Computed values

r2SCAN meta-GGA gives Chevrel-phase YMo6S8 a square root of the per-axis mean-square displacement (MSD) of Y at 0 K of 0.067 Å, a square root of the per-axis mean-square displacement (MSD) of Mo at 0 K of 0.032 Å and a square root of the per-axis mean-square displacement (MSD) of S at 0 K of 0.047 Å.
SCAN predicts that W3GaC2 [P63/mmc, No. 194] ((0001) biaxial strain, ε = -0.8%) has a near-Fermi-level density of states (DOS, window half-width ≈ 0.4 eV) of 0.589 states/eV per atom.